DFT results

CoPtSnO6 (P42nm) / r²SCAN+U / Fermi-level DOS including spin-orbit effects: 0.24 per eV per atom
Ba2LaTaO6 (R-3, no. 148), +1.5% strain along [1-100], no Poisson relaxation / BEEF-vdW / strain energy: 1.757 meV/atom / longitudinal stress in uniaxial tension (+) or compression (−): 2.622 GPa